* Mo (110) [Im-3m] covered by MgF2 (100) [P42/mnm]: r2SCAN+rVV10 (remark: this method missed its lab check) film electronic permittivity (out-of-plane) 1.96